Simulation summary

Compound & Symmetry & Functional & Bulk modulus B [GPa] \\
\hline
SnHg$_{2}$GeAs$_{4}$ & I-4 & r²SCAN+rVV10 & 61 \\
LaCo$_{6}$Si$_{4}$ (lanthanum cobalt silicide) & P-6m2 & r2SCAN meta-GGA & 171 \\